With DFT (r2SCAN), we obtain for Co2Si-type Fe₂P a conventional cell volume of 133.2 Å³ and a number of atoms in the cell of 12.

Calculations on stannite SnCdCu₂Te₄ with SevenNet-l3i5 (machine-learned potential) yield a conventional cell volume of 498.2 Å³ and a number of formula units Z of 2.

Calculations on SrBaSi₄ in P2/m, monoclinic with DFT (PBEsol) yield a conventional cell volume (6 atoms) of 143.0 Å³.

With DFT (r2SCAN), we obtain for Ba₃Na₄Ge₂N₆ in C2/m, monoclinic a conventional cell volume (30 atoms) of 496.8 Å³.

With SevenNet-l3i5 (machine-learned potential), we obtain for GaInSe₂ in P2/m, monoclinic a conventional cell volume (12 atoms) of 293.6 Å³ and a volume per atom of 24.47 Å³.

With DFT (PBEsol), we obtain for ZnSiN₂ in P3m1, trigonal a conventional cell volume of 41.80 Å³ and a number of atoms in the cell of 4.

With DFT (r2SCAN), we obtain for C15 Cr₂Hf a conventional cell volume (24 atoms) of 376.8 Å³.

With DFT (r2SCAN), we obtain for Mn₄MoV in C2, monoclinic a conventional cell volume of 162.1 Å³ and a number of formula units Z of 2.

With EAM (force field), we obtain for AlCo in P2₁3, cubic a conventional cell volume (8 atoms) of 111.7 Å³.

Calculations on MgSiAs₂ in Pna2₁, orthorhombic with PET-MAD-S 1.6 (machine-learned potential) yield a conventional cell volume (Z = 4) of 377.2 Å³.

With DFT (r2SCAN), we obtain for Ru2PtGa4 in I4/mmm a conventional cell volume of 212.9 Å³ and a number of formula units Z of 2.

With DFT (PBEsol), we obtain for HgS in P6₃mc, hexagonal a conventional cell volume of 509.5 Å³ and a number of formula units Z of 10.

With r²SCAN+U+rVV10, we obtain for WV₂O₇ in P-1, triclinic a conventional cell volume of 734.4 Å³ and a number of atoms in the cell of 60.

Calculations on AlZr₄Mg₃ in P4/mmm, tetragonal with DFT (r2SCAN) yield a conventional cell volume of 169.3 Å³ and a number of atoms in the cell of 8.

Calculations on GaAl₄ in I4/m, tetragonal with TPSS yield a conventional cell volume of 163.7 Å³ and a number of formula units Z of 2.

With rigid-ion Morse (force field), we obtain for Sn₃TiO₈ in P3m1, trigonal a conventional cell volume of 329.5 Å³ and a number of atoms in the cell of 12.

Calculations on ErReB4 in Pbam with DFT (r2SCAN) yield a conventional cell volume of 244.3 Å³ and a number of formula units Z of 4.

With DFT (r2SCAN), we obtain for Ba₂LaAuO₆ in Pmc2₁, orthorhombic a conventional cell volume (Z = 2) of 343.4 Å³.

Calculations on BiSI in P3m1 with rVV10 yield a conventional cell volume of 99.90 Å³ and a number of atoms in the cell of 3.

Calculations on SnCuPTe in R3m, rhombohedral with DFT (r2SCAN) yield a conventional cell volume (hexagonal axes, Z = 3) of 308.9 Å³.

With hybrid DFT (HSE06), we obtain for LaRbS₂ in R-3m, rhombohedral a conventional cell volume (hexagonal axes, Z = 3) of 369.0 Å³ and a volume per atom of 30.75 Å³.

Calculations on Sn₂SrBaN₄ in I-4, tetragonal with DFT (r2SCAN) yield a conventional cell volume of 285.0 Å³ and a number of formula units Z of 2.

Calculations on AuZr₂ in I4/mmm, tetragonal with DFT (r2SCAN) yield a conventional cell volume of 126.8 Å³ and a number of formula units Z of 2.

Calculations on C16H20O3 in P-1 with r²SCAN+rVV10 yield a conventional cell volume (Z = 2) of 659.1 Å³.